Compound	Space group	Functional	Remark	E_form [eV atom⁻¹]
Cs3Ag3P2	R-3m	hybrid DFT (HSE06)	doubtful: it includes the strain energy of another functional's geometry	-0.35
monoclinic HgBe3Br8	Cc	DFT (r2SCAN)	-	-0.98
NaMgBO3	C2/c	r2SCAN+rVV10	-	-2.67
IrPt	Pm-3m	MS-B86bl	-	0.43